With HSE06 + spin-orbit coupling, we obtain for free carriers (electrons) in LaCuW2O8 (P-1) a Seebeck coefficient at 600 K and a carrier concentration of 1e+18 cm⁻³ of -699 μV/K, a Seebeck coefficient at 600 K and a carrier concentration of 1e+19 cm⁻³ of -500 μV/K, a Seebeck coefficient at 600 K and a carrier concentration of 1e+20 cm⁻³ of -303 μV/K and a Seebeck coefficient at 600 K and a carrier concentration of 1e+21 cm⁻³ of -119 μV/K.
Calculations on potassium dithorium phosphate (C2/c) with r²SCAN yield a m_e* (DOS) of 20 mₑ, an electron effective density of states (Nc) at 300 K of 2.3e+21 per cm³, a spacing of the two lowest CBs of 0.00 eV, a hole effective mass of 4.2 mₑ, a hole density-of-states effective mass of 5.6 mₑ and an effective density of states in the valence band at 300 K of 3.4e+20 per cm³.
Calculations on Fe7Si2O12 (C2/c) with GGA-PBEsol (remark: doubtful: two programs disagree under PBEsol) yield an electron spin polarization in an energy window around E_F of -58.08 %.
Calculations on digallium tetrabromide (C2/m) (under 1.5 GPa) with LAK yield a calculated smallest direct gap of 3.126 eV.